{"formula": "Sc-Co-Cu-Zn compound Sc₄CoCu₂Zn", "sg": "R3̄m", "xc": "DFT-r2SCAN", "interband ε2 (3 eV)": 9.3, "interband ε2 (5 eV)": 7.3}
{"formula": "Sc-Ru-Pd-Al compound ScRuPdAl", "sg": "F4̄3m", "case": "Mössbauer hyperfine parameters of 99Ru", "xc": "DFT-r2SCAN", "isomer shift against Ru metal (Ru) [mm/s]": -0.45, "quadrupole coupling (Ru) [mm/s]": 0.00}
{"formula": "Nb-Ru-Ir compound Nb₅RuIr₄", "sg": "P4/mmm", "xc": "DFT-r2SCAN", "permittivity at 633 nm (ε1)": 14, "permittivity at 633 nm (ε2)": 25}
{"formula": "InSiP3", "sg": "Pnma", "xc": "HSE06+SOC", "undoped Seebeck coefficient with scattering by density of states (600 K) [μV/K]": 93, "undoped Seebeck coefficient with scattering by density of states (900 K) [μV/K]": 146}